First-principles data

Task: estimate the HSE06+D3 result for rhombohedral Mg$_3$Al$_2$Se$_6$ [R$\bar{3}$m] (temperature: 300, grain: 20).
Answer: HSE06-BTE average κ$_{lat}$ at 300 K with no isotope scattering 6.31 W m⁻¹ K⁻¹, 4ph share of the total scattering rate of heat-carrying phonons at 300 K (HSE06 phonon BTE) 9.1 % and MFP below which phonons contribute 50% of κ$_{lat}$ at 300 K (HSE06, BTE) 29.9 nm